Computed values

Pt4Ge5 (space group Pnma) | DFT-r2SCAN | ρ: 12.30 g/cm3 | E_hull (compound itself excluded from the hull): 7 meV per atom | cohesive energy E_c: 5.11 eV atom⁻¹ | density of states at the Fermi level: 0.25 per eV per atom
NiCu5Zn6 (space group Cmmm, No. 65) | DFT-r2SCAN | ħω_p: 8.06 eV | rms Fermi velocity ⟨v_F²⟩^(1/2): 10.5 ×10⁵ m/s | figure of merit ρ_0λ: 8.13 ×10⁻¹⁶ Ω m² | plasma frequency along the direction where it is lowest: 7.84 eV | maximum Drude plasma frequency: 8.22 eV | product of bulk resistivity and mean free path (ρ_0λ) along the optimal axis: 7.88 ×10⁻¹⁶ Ω m²
CoTaTe3 (space group P21/m) | r²SCAN+rVV10 | E_form: -0.30 eV atom⁻¹
C7H14O6 (space group C2) | r²SCAN+rVV10 | distance to the convex hull: 217 meV per atom | cohesive energy E_c: 4.36 eV atom⁻¹ | ρ: 1.58 g/cm3
ordered MgGa1.5Al1.5 (space group Pmmm, No. 47) | DFT-r2SCAN | Ga 4s PDOS at E_F (states/eV/Ga atom): 0.11 | Ga 4p PDOS at E_F (states/eV/Ga atom): 0.30 | Al 3p PDOS at E_F (states/eV/Al atom): 0.26
ordered Ge0.4375Si0.5625 (space group Pm, No. 6), B substituting for Ge (BGe), Wyckoff position 1b at (0.38, 0.5, 1.0), most favourable chemical potential limit for the defect | r²SCAN with HSE06 band edges | defect formation energy at mid-gap: 0.63 eV
Rb2HoBiS4 (space group P2/m, No. 10) | DFT-HSE06 (remark: 4f levels left out) | computed band gap: 2.75 eV
Cd3GeN (space group Pm-3m, No. 221), at the lattice parameters of Mg3GeN | DFT-r2SCAN (remark: without LO-TO splitting) | highest-frequency Γ mode without LO–TO splitting: 613 cm^-1
Sr4RhTaO8 (space group Cmmm, No. 65), electron carriers | r²SCAN+SOC | peak thermoelectric power factor per relaxation time at 300 K: 8.9 ×10¹⁰ W/(m K² s) | peak thermoelectric power factor per relaxation time at 600 K: 17 ×10¹⁰ W/(m K² s) | peak thermoelectric power factor per relaxation time at 900 K: 28 ×10¹⁰ W/(m K² s)
Ti5Sn (space group P-62m, No. 189) | DFT-r2SCAN | average partial charge on titanium by Bader partitioning: 0.34 e | average partial charge on tin by Bader partitioning: -1.69 e
Sc3Cu2 (space group P4/mbm, No. 127) | DFT-r2SCAN | bulk resistivity times mean free path along the axis where the product is largest: 23.1 ×10⁻¹⁶ Ω m² | current spin polarization: -2 %
ordered Mg0.5Cd0.5Te (space group R3m, No. 160) | r²SCAN+rVV10 and r²SCAN | position of the strongest Raman peak: 117 cm^-1 | percentage of the total Raman spectral area in the strongest line: 53 | Raman scattering efficiency of the most intense mode: 110 ×10⁻⁹ per cm per sr | Raman efficiency summed over all modes: 210 ×10⁻⁹ per cm per sr | average electronic dielectric constant: 6.08
Ce2BiN (space group P4/nmm) | r²SCAN+rVV10 | electron occupation of the 6p subshell per bismuth atom: 3.7 | occupied Bi 6p band centre relative to E_F: -2.09 eV | electron occupation of the 2p subshell per nitrogen atom: 3.8 | occupied N 2p band centre relative to E_F: -3.20 eV
Zr2Pd2Cu2InAl (space group P-4m2, No. 115) | DFT-r2SCAN | shortest Pd–Al bond length: 2.71 Å | shortest Zr–Pd bond length: 2.71 Å | shortest Zr–Cu bond length: 2.72 Å | shortest Cu–In bond length: 2.83 Å
Ca3HfSi2O9 (space group P21/c, No. 14) | DFT-r2SCAN | Pugh's ductility index (B/G): 1.94 | longitudinal speed of sound: 6.76 km/s | v_t: 3.74 km/s | mean sound velocity v_m: 4.16 km/s | Debye temperature: 528 K | lower limit of lattice thermal conductivity: 1.4 W/m·K
TiCr2Po4 (space group C2/m) | DFT-r2SCAN | maximum magnetic moment on an individual atom: 3.60 μ_B | saturation magnetization: 0.48 T | magnitude of the spin polarization at the Fermi level: 95 % | energetic preference for ferromagnetism over the lowest-lying alternative ordering: 33 meV per magnetic atom
Ba2CaV2Si4O14 (space group P1, No. 1) | r²SCAN+U | average volume per atom: 13.8 Å³/atom
Sn2Sb2Te4S (space group P-3m1, No. 164) | r²SCAN+rVV10 | single-layer electron affinity: 4.19 eV | layer thickness z_max − z_min from atomic coordinates: 14.33 Å | relaxation strain of the exfoliated layer: -0.3 % | bulk layer spacing d: 17.28 Å | min. interlayer contact length: 3.88 Å
ordered Hf0.75Zr0.25C (space group Pm-3m, No. 221) | DFT-PBEsol | bulk modulus B: 251 GPa
ReSSe (space group P3m1, No. 156) | rev-vdW-DF2 | E_form: -0.24 eV atom⁻¹
tetragonal CaTiO3 (space group I4/mcm), +2.4% uniaxial strain along [100], other dimensions held | DFT-HSE06 | computed E_g (direct): 3.732 eV | strain energy per atom: 5.537 meV per atom | tension-positive uniaxial stress: 7.113 GPa; vs experiment: unstrained CaTiO3 (orthorhombic perovskite, Pnma): smallest direct gap 3.5 eV (Gamma-Gamma, approximate)
Pt5PbBi (space group I4/mmm, No. 139) | DFT (LDA) | net spin moment: 0.00 μB/atom
FeAuO4 (space group I41md) | r²SCAN+U | vibrational free energy at 50 K: 69 meV per atom | vibrational free energy at 100 K: 68 meV per atom | vibrational free energy at 200 K: 60 meV per atom | vibrational free energy at 298 K: 45 meV per atom | vibrational free energy at 600 K: -37 meV per atom | vibrational free energy at 1000 K: -200 meV per atom
Y8As4S3 (space group C2/m) | DFT-r2SCAN | average volume per atom: 24.3 Å³/atom